Task: estimate the r2SCAN result for FrMn5Se8 [C2/m].
Answer: Fermi-level DOS projected onto Mn 3d orbitals (per eV per Mn atom) 0.34 and Fermi-level DOS projected onto Se 4p orbitals (per eV per Se atom) 0.61

Task: estimate the r2SCAN result for Li4P4SrYb2 [Immm].
Answer: Fermi-level DOS projected onto Sr 4d orbitals (per eV per Sr atom) 0.19, Fermi-level DOS projected onto Yb 5d orbitals (per eV per Yb atom) 0.040, Fermi-level DOS projected onto Yb 4f orbitals (per eV per Yb atom) 2.52 and Fermi-level DOS projected onto P 3p orbitals (per eV per P atom) 0.066

Task: estimate the r2SCAN result for Cr3Nb4Ru [Pmmm].
Answer: Fermi-level DOS projected onto Nb 4d orbitals (per eV per Nb atom) 0.35, Fermi-level DOS projected onto Cr 3d orbitals (per eV per Cr atom) 0.70 and Fermi-level DOS projected onto Ru 4d orbitals (per eV per Ru atom) 0.26

Task: estimate the r2SCAN result for NiScTi [Pnma].
Answer: Fermi-level DOS projected onto Sc 3d orbitals (per eV per Sc atom) 0.62, Fermi-level DOS projected onto Ti 3d orbitals (per eV per Ti atom) 0.71 and Fermi-level DOS projected onto Ni 3d orbitals (per eV per Ni atom) 0.23

Task: estimate the r2SCAN result for IrOsP2Rb [I-4m2].
Answer: Fermi-level DOS projected onto Os 5d orbitals (per eV per Os atom) 0.41, Fermi-level DOS projected onto Ir 5d orbitals (per eV per Ir atom) 0.27 and Fermi-level DOS projected onto P 3p orbitals (per eV per P atom) 0.18

Task: estimate the r2SCAN result for BPdRh2Sc [P4/mmm].
Answer: Fermi-level DOS projected onto Sc 3d orbitals (per eV per Sc atom) 0.007, Fermi-level DOS projected onto Rh 4d orbitals (per eV per Rh atom) 0.053, Fermi-level DOS projected onto Pd 4d orbitals (per eV per Pd atom) 0.018 and Fermi-level DOS projected onto B 2p orbitals (per eV per B atom) 0.026

Task: estimate the r2SCAN result for Ge2Pt5 [C2/c].
Answer: Fermi-level DOS projected onto Pt 5d orbitals (per eV per Pt atom) 0.45, Fermi-level DOS projected onto Ge 4s orbitals (per eV per Ge atom) 0.047 and Fermi-level DOS projected onto Ge 4p orbitals (per eV per Ge atom) 0.28

Q: What does r2SCAN give for Cu4Si2Y [Cmmm]?
A: The Fermi-level DOS projected onto Y 4d orbitals (per eV per Y atom) is 0.46, the Fermi-level DOS projected onto Cu 3d orbitals (per eV per Cu atom) is 0.090 and the Fermi-level DOS projected onto Si 3p orbitals (per eV per Si atom) is 0.25.

Task: estimate the r2SCAN result for Co6Sn5Y3 [Immm].
Answer: Fermi-level DOS projected onto Y 4d orbitals (per eV per Y atom) 0.55, Fermi-level DOS projected onto Co 3d orbitals (per eV per Co atom) 0.85, Fermi-level DOS projected onto Sn 5s orbitals (per eV per Sn atom) 0.029 and Fermi-level DOS projected onto Sn 5p orbitals (per eV per Sn atom) 0.30

Task: estimate the r2SCAN result for Mg4Pt5Zr [P4/mmm].
Answer: Fermi-level DOS projected onto Zr 4d orbitals (per eV per Zr atom) 1.13 and Fermi-level DOS projected onto Pt 5d orbitals (per eV per Pt atom) 0.18

Task: estimate the r2SCAN result for AuCa4In3 [P4/mmm].
Answer: Fermi-level DOS projected onto Ca 3d orbitals (per eV per Ca atom) 0.39, Fermi-level DOS projected onto Au 5d orbitals (per eV per Au atom) 0.057, Fermi-level DOS projected onto In 5s orbitals (per eV per In atom) 0.041 and Fermi-level DOS projected onto In 5p orbitals (per eV per In atom) 0.51

Q: What does r2SCAN give for CuNSc3 [Cmcm]?
A: The Fermi-level DOS projected onto Sc 3d orbitals (per eV per Sc atom) is 0.63, the Fermi-level DOS projected onto Cu 3d orbitals (per eV per Cu atom) is 0.069 and the Fermi-level DOS projected onto N 2p orbitals (per eV per N atom) is 0.039.

Task: estimate the r2SCAN result for Ta3W [Cmcm].
Answer: Fermi-level DOS projected onto Ta 5d orbitals (per eV per Ta atom) 0.81 and Fermi-level DOS projected onto W 5d orbitals (per eV per W atom) 0.59

Task: estimate the r2SCAN result for BLaMn2Si2 [P4/mmm].
Answer: Fermi-level DOS projected onto La 5d orbitals (per eV per La atom) 0.34, Fermi-level DOS projected onto La 4f orbitals (per eV per La atom) 0.069, Fermi-level DOS projected onto Mn 3d orbitals (per eV per Mn atom) 0.40, Fermi-level DOS projected onto Si 3p orbitals (per eV per Si atom) 0.13 and Fermi-level DOS projected onto B 2p orbitals (per eV per B atom) 0.14

Q: What does r2SCAN give for FeIr3Si4Zr2 [P-4m2]?
A: The Fermi-level DOS projected onto Zr 4d orbitals (per eV per Zr atom) is 0.79, the Fermi-level DOS projected onto Fe 3d orbitals (per eV per Fe atom) is 0.81, the Fermi-level DOS projected onto Ir 5d orbitals (per eV per Ir atom) is 0.28 and the Fermi-level DOS projected onto Si 3p orbitals (per eV per Si atom) is 0.17.

Task: estimate the r2SCAN result for AlO6PdSr2 [I4/m].
Answer: Fermi-level DOS projected onto Sr 4d orbitals (per eV per Sr atom) 0.065, Fermi-level DOS projected onto Pd 4d orbitals (per eV per Pd atom) 0.79, Fermi-level DOS projected onto Al 3p orbitals (per eV per Al atom) 0.008 and Fermi-level DOS projected onto O 2p orbitals (per eV per O atom) 0.64